Simulation summary

[the RPA on a reaction (on r2SCAN's orbitals)] A15 Mo3Si (space group Pm-3n, no. 223): energy given off on taking up solid S by the RPA = 1.36 eV per S atom